DFT results

ordered Hf0.5Ti1.5N (Amm2, orthorhombic)
functional: r2SCAN meta-GGA
unit cell volume (12 atoms): 156.6 Å³

KCaAsI6 (P312, trigonal)
functional: r2SCAN+rVV10
unit cell volume (9 atoms): 378.6 Å³
volume per atom: 42.07 Å³

Ba3GaAs3 (Cmce)
functional: r2SCAN+rVV10
unit cell volume (56 atoms): 1814 Å³

Ru6GeSi2 (P-62m, hexagonal)
functional: DFT (PBEsol)
conventional cell volume: 121.7 Å³
number of formula units Z: 1